Q: What does r2SCAN meta-GGA give for MoPd$_2$Au (R3m, No. 160)?
A: The G-modulus is 24.8 GPa, the E-modulus is 71.3 GPa, the Poisson ratio (ν) is 0.44, the crystallographic density D$_x$ is 13.4 g/cm3, the bulk modulus (K) is 190 GPa and the universal anisotropy index (5G_V/G$_R$ + K$_V$/K$_R$ − 6) is 10.

Q: What does r2SCAN meta-GGA give for Cu2HgGeTe2S2 (Fmm2)?
A: The G-modulus is 21.6 GPa, the E-modulus is 57.7 GPa, the Poisson ratio (ν) is 0.33, the crystallographic density D$_x$ is 6.18 g/cm3 and the bulk modulus (K) is 57.9 GPa.